DFT results

compound, symmetry, case, theory, remark, result
RuYNaH6, F-43m, "yttrium-on-sodium antisite (Y_Na), at the allowed chemical potentials that minimize its formation energy", r2SCAN with HSE06 band edges, further charges may be stable, formation energy with Fermi level at valence band top (charge +2) -5.86 eV; formation energy with Fermi level at valence band top (charge 0) 1.50 eV
PbTi3O7, P21/m, "Bi on Pb's site, in the growth that favours it most", r2SCAN with HSE06 band edges, further charges may be stable, formation energy with Fermi level at valence band top (charge +1) -2.26 eV
RbDyO2, R-3m, "C on O's site, in the growth that favours it most", r2SCAN with HSE06 band edges, further charges may be stable, formation energy with Fermi level at valence band top (charge +4) -4.01 eV; formation energy with Fermi level at valence band top (charge +1) 2.75 eV; formation energy with Fermi level at valence band top (charge 0) 4.85 eV; formation energy with Fermi level at valence band top (charge -1) 8.28 eV; formation energy with Fermi level at valence band top (charge -2) 12.42 eV
BaCuSeF, P4/nmm, "F on Se's site, in the growth that favours it most", r2SCAN with HSE06 band edges, further charges may be stable, formation energy with Fermi level at valence band top (charge +1) 0.95 eV; formation energy with Fermi level at valence band top (charge -1) 3.12 eV
CdBeSi2P4, I-4, "phosphorus vacancy (V_P), at the allowed chemical potentials that minimize its formation energy", r2SCAN with HSE06 band edges, -, formation energy with Fermi level at valence band top (charge +1) 1.19 eV; formation energy with Fermi level at valence band top (charge 0) 1.92 eV; formation energy with Fermi level at valence band top (charge -1) 3.19 eV
ordered Mg0.75Hg0.25S, Pmn2_1, "magnesium vacancy (V_Mg), 4b (0.25 0.67 0.0), allowed μi giving the lowest defect E_form", r2SCAN with HSE06 band edges, further charges may be stable, formation energy with Fermi level at valence band top (charge +4) -0.11 eV; formation energy with Fermi level at valence band top (charge +3) -0.11 eV; formation energy with Fermi level at valence band top (charge +2) 0.21 eV; formation energy with Fermi level at valence band top (charge +1) 1.65 eV; formation energy with Fermi level at valence band top (charge 0) 2.61 eV; formation energy with Fermi level at valence band top (charge -1) 3.78 eV
zinc-blende GaAs, F-43m, "Pt on Ga's site, in the growth that favours it most", r2SCAN with HSE06 band edges, further charges may be stable, formation energy with Fermi level at valence band top (charge 0) 2.27 eV; formation energy with Fermi level at valence band top (charge -1) 3.00 eV; formation energy with Fermi level at valence band top (charge -2) 4.18 eV; formation energy with Fermi level at valence band top (charge -3) 6.02 eV
BaGeOF4, Pbcm, "oxygen self-interstitial (O_i), at the allowed chemical potentials that minimize its formation energy", r2SCAN with HSE06 band edges, -, formation energy with Fermi level at valence band top (charge 0) 3.13 eV; formation energy with Fermi level at valence band top (charge -1) 6.75 eV; formation energy with Fermi level at valence band top (charge -2) 10.09 eV
In2Sc4O9, P-3c1, "magnesium incorporated on the indium sublattice (Mg_In), at the allowed chemical potentials that minimize its formation energy", r2SCAN with HSE06 band edges, further charges may be stable, formation energy with Fermi level at valence band top (charge +1) 2.20 eV; formation energy with Fermi level at valence band top (charge 0) 1.68 eV; formation energy with Fermi level at valence band top (charge -1) 2.64 eV
Cd3ZnTe4, P-43m, "Te vacancy, in the growth that favours it most", r2SCAN+rVV10 with HSE06 band edges, -, formation energy with Fermi level at valence band top (charge +2) 0.33 eV; formation energy with Fermi level at valence band top (charge 0) 1.56 eV; formation energy with Fermi level at valence band top (charge -1) 3.42 eV; formation energy with Fermi level at valence band top (charge -2) 4.72 eV; formation energy with Fermi level at valence band top (charge -3) 7.42 eV
V3BiSr2O11, P-1, "lithium incorporated on the strontium sublattice (Li_Sr), most favourable growth environment for this defect, position 2i, (x, y, z) = (0.16, 0.61, 0.86)", r2SCAN with HSE06 band edges, further charges may be stable, formation energy with Fermi level at valence band top (charge +1) 0.78 eV; formation energy with Fermi level at valence band top (charge -1) 2.67 eV
K2ZrB2O6, R-3m, "potassium vacancy (V_K), at the allowed chemical potentials that minimize its formation energy", r2SCAN with HSE06 band edges, further charges may be stable, formation energy with Fermi level at valence band top (charge 0) 1.60 eV; formation energy with Fermi level at valence band top (charge -1) 2.49 eV